Q: What does r2SCAN and r2SCAN+rVV10 give for monoclinic SrAgBiS<sub>3</sub> (strontium silver bismuth sulfide) (#11)?
A: The static dielectric constant is 38.

Task: estimate the r2SCAN result for hexagonal Ho<sub>2</sub>RhSi<sub>3</sub> (holmium rhodium silicide) (#194).
Answer: interband ε2 (0.5 eV) 30, interband ε2 (0.75 eV) 30, interband ε2 (1 eV) 25, interband ε2 (1.25 eV) 16, interband ε2 (1.5 eV) 19 and interband ε2 (2 eV) 23

Task: estimate the r2SCAN result for rhombohedral Ca<sub>4</sub>PdAgAu<sub>2</sub> intermetallic (#166).
Answer: absorption of a small sphere in water (400 to 700 nm) 37 μm²/μm³ and absorption of a small sphere in water (700 to 1350 nm) 7.9 μm²/μm³

Task: estimate the DD-RSH-CAM result for F<sub>S</sub> in cubic Zn<sub>4</sub>Se<sub>3</sub>S (#215).
Answer: transition level above valence band (+1/-1) 2.57 eV and transition level below conduction band (+1/-1) 0.67 eV

Q: What does r2SCAN give for orthorhombic La<sub>3</sub>AgGa intermetallic (#63)?
A: The elastic constant (C11) is 66.0 GPa, the elastic constant (C12) is 30.6 GPa, the elastic constant (C13) is 25.5 GPa, the elastic constant (C22) is 41.7 GPa, the elastic constant (C23) is 30.3 GPa and the elastic constant (C33) is 68.8 GPa.

Task: estimate the r2SCAN+rVV10 result for orthorhombic Tl<sub>5</sub>PSe<sub>4</sub>Br<sub>2</sub> (#38).
Answer: electrons per atom (filled shells, Tl 6s) 1.9, band centre from the valence band top (filled shells, Tl 6s) -4.51 eV, electrons per atom (filled shells, Tl 6p) 1.0, electrons per atom (filled shells, P 3p) 3.0, electrons per atom (filled shells, Se 4p) 4.4 and band centre from the valence band top (filled shells, Se 4p) -2.31 eV

Task: estimate the AM05 result for Ga substituting for Cd (site 1 of 4) in Mg3Cd4Se2Te5 (P1) (1 in 8) (remark: doubtful: it includes the strain energy of another functional's geometry).
Answer: substitution energy 0.7 eV

Task: estimate the r2SCAN+U shifted to the HSE06 gap result for CrSbPoO6 (P-31c).
Answer: refractive index at long wavelengths 2.25, electronic permittivity 5.06, refractive index at 589 nm 2.33, birefringence at long wavelengths 0.040, birefringence at 589 nm 0.040 and Abbe number 21

Task: estimate the r2SCAN result for orthorhombic SrZnO<sub>2</sub> (strontium zinc oxide) (#62) (temperature: 300, carriers: electrons, doping: 19).
Answer: ratio of the best axis's peak power factor with electrons at 300 K by AMSET to the worst axis's at that doping 1.2, peak figure of merit with electrons at 300 K for an assumed lattice 0.09, electrons' deformation potential 2.9 eV and electronic permittivity, as AMSET was given it 3.9

Q: What does r2SCAN+U give for tetragonal CsBa<sub>2</sub>Cr<sub>2</sub>F<sub>11</sub> (cesium barium chromium fluoride) (#139)?
A: The energy above hull is 0.0 meV/atom and the density is 4.34 g/cm³.

Task: estimate the r2SCAN result for AuCu3-type LaPd<sub>3</sub>.
Answer: unscreened plasma energy of free electrons 4.61 eV, lowest plasmon 1.08 eV, interband onset 1.67 eV, width of clear window above plasmon 0.59 eV, sunlight absorbed by an opaque piece 53 % and daylight through a 10 nm film 17 %

Q: What does r2SCAN with HSE06 band edges give for S<sub>F</sub> in orthorhombic BaHfF<sub>6</sub> (barium hafnium fluoride) (#67) (defect at 8m (0, 0.07, 0.16), formation energy minimized over allowed chemical potentials) (remark: further charges may be stable)?
A: The formation energy with Fermi level in mid gap is 2.48 eV.